{"formula": "CaCuSF", "sg": "P4/nmm", "case": "temperature: 300, bands: hse06, carriers: electrons, doping: 19", "xc": "AMSET (r²SCAN's bands fitted to HSE06's, without spin-orbit coupling)", "electron mobility at 300 K (AMSET) [cm²/Vs]": 61, "electron mobility μe at 300 K along the second-highest-mobility axis (AMSET) [cm²/Vs]": 69, "relative contribution of polar optical phonons to electron scattering in the pure crystal at 300 K [%]": 99, "electron POP scattering rate at 300 K (undoped crystal) [per ps]": 75.5, "AMSET carrier mobility at an n-type doping level of 10¹⁹ cm⁻³ and T = 300 K [cm²/Vs]": 84, "electron conductivity σn at 300 K (10¹⁹ electrons/cm³, AMSET) [S/cm]": 134}